Calculated properties

| Compound | Space group | Functional | Electronic heat capacity coefficient γ [mJ/(mol K²)] |
|---|---|---|---|
| TaNb2Au6 | R-3m | PBEsol+DMFT | 6.813 |